Task: estimate the r²SCAN result for Cs2Mg(H2P2O7)2·2H2O (P-1).
Answer: elastic constant (C24) 1.6 GPa, elastic constant (C25) 2.8 GPa, elastic constant (C26) 0.8 GPa, elastic constant (C34) 1.6 GPa, elastic constant (C35) 4.7 GPa and elastic constant (C36) 3.6 GPa

Task: estimate the r²SCAN result for AgTlO2 (C2/m).
Answer: density of states within about 0.4 eV of the Fermi level 0.245 states/eV per atom

Q: What does r²SCAN give for Mn2CoAl (F-43m) (remark: doubtful: the run may have ended in a false, metastable or unconverged electronic or spin state)?
A: The lowest optical phonon at the zone centre (negative if imaginary) is 169.8 cm⁻¹.

Task: estimate the r²SCAN+rVV10 result for NiPtBi4 (P2/m).
Answer: states at the Fermi level 0.48 per eV per atom

Q: What does r²SCAN give for Co2VGe (P63/mmc)?
A: The volume is 12.2 Å³ per atom.

Task: estimate the r²SCAN result for Sc6Co2Si (Immm).
Answer: plasma frequency 1.55 eV, rms Fermi velocity 2.05 ×10⁵ m/s, resistivity times mean free path 45.7 ×10⁻¹⁶ Ω m², lowest plasma frequency 1.12 eV, highest plasma frequency 1.73 eV and resistivity times mean free path along best axis 35.0 ×10⁻¹⁶ Ω m²

Q: What does r²SCAN give for Sm3SbO7 (Cmcm)?
A: The electronic permittivity is 4.06, the ionic permittivity is 29.4, the refractive index is 2.02, the birefringence is 0.009, the reflectance below the gap is 0.113 and the electronic polarisability is 18.6 Å³ per formula unit.

Task: estimate the HSE result for vanadium(III) bromide (P-1).
Answer: sizes of the largest moments within atomic spheres (V) 1.84 μB

Q: What does vdW-DF-cx give for molybdenum diphosphide (Cmc21) (+0.75% strain applied along the [100] axis)?
A: The density of states within about 0.2 eV of the Fermi level is 0.175 states/eV per atom.

Q: What does r²SCAN give for MgPd15Sb4 (P4/mmm)?
A: The reflectance (450 nm) is 63 %, the reflectance (550 nm) is 65 %, the reflectance (633 nm) is 64 % and the reflectance (650 nm) is 64 %.

Task: estimate the r²SCAN+rVV10 result for silicon aluminum oxynitride glass (Al/(Si+Al) = 0.43, N/(N+O) = 0.1) (remark: a learned potential made the glass; this method failed its lab check; its conductivities tend to be low).
Answer: Allen-Feldman thermal conductivity (100 K) 0.470 W/(m K), Allen-Feldman thermal conductivity (150 K) 0.698 W/(m K), Allen-Feldman thermal conductivity (200 K) 0.865 W/(m K), Allen-Feldman thermal conductivity (250 K) 0.987 W/(m K), Allen-Feldman thermal conductivity (400 K) 1.20 W/(m K) and Allen-Feldman thermal conductivity (500 K) 1.27 W/(m K)

Q: What does r²SCAN give for CaCr4C4 (I4/m)?
A: The log moment slope with log volume is 2.64 and the hydrostatic bulk modulus is 186 GPa.

Task: estimate the HSE result for CuCdSi3Sb5 (P1).
Answer: theoretical band gap 0.63 eV

Q: What does PET-OMAD-S (machine-learned potential) give for Ca4TeSeF4 (Cmmm) (+3% biaxial strain in the (001) plane) (remark: without LO-TO splitting)?
A: The highest zone-center phonon frequency is 376 cm⁻¹.

Task: estimate the r²SCAN result for Nb12PtZn3 (Pmmm).
Answer: nearest neighbours (Nb–Nb) 2.50 Å, nearest neighbours (Nb–Pt) 2.86 Å and nearest neighbours (Nb–Zn) 2.87 Å

Task: estimate the r²SCAN result for the (010) surface of CeNiAl4 (Cmcm) (ending in 0.5 Al (out of 2 Al) over Al and, on the other side, ending in 1.5 Al (out of 2 Al) over Al).
Answer: mean surface energy 1.34 J/m² and mean tensile surface stress averaged over directions 0.4 N/m

Task: estimate the r²SCAN result for a (021)-oriented surface of MnCo6Al5 (Cmmm) (top layer a half layer of Al, then Co, Al, Co, Al, Co and Mn).
Answer: moment within spheres of topmost atoms (Mn) 3.22 μB

Q: What does r²SCAN+rVV10 give for β-magnesium antimonide?
A: The mean electron effective mass is 0.34 electron masses.

Task: estimate the DD-RSH-CAM result for a H_i center in TaI2Cl2 (Immm).
Answer: transition level above valence band (+1/0) 1.49 eV and transition level below conduction band (+1/0) 1.13 eV

Q: What does r²SCAN+U give for NaCoScCl6 (P-31c)?
A: The formation energy is -1.90 eV per atom.

Task: estimate the PET-OMAD-S (machine-learned potential) result for YCdCu (I4mm) (remark: without LO-TO splitting).
Answer: highest zone-center phonon frequency 163 cm⁻¹

Task: estimate the r²SCAN result for BaCu2SiSe2Te2 (C2).
Answer: lowest optical phonon at the zone centre (negative if imaginary) 36.55 cm⁻¹

Q: What does r²SCAN+rVV10 give for a (110)-oriented surface of KTlBr4 (P212121)?
A: The surface energy is 0.20 J/m².

Task: estimate the r²SCAN+rVV10 result for CaPrCrO4 (Cmc21) (remark: 4f moments left out).
Answer: largest atomic moment 2.25 μB, magnetisation 0.00 T and lead of parallel spins over the best other order -112 meV per magnetic atom